Computed values

rhombohedral Sn3GeTe4 (space group R3m); HSE06 hybrid DFT; unit-cell volume (hexagonal axes, 24 atoms) 760.5 Å³
rhombohedral GaAlNP (space group R3m); DFT (PBEsol); unit-cell volume (hexagonal axes) 366.2 Å³; number of atoms in the cell 24; volume per atom 15.26 Å³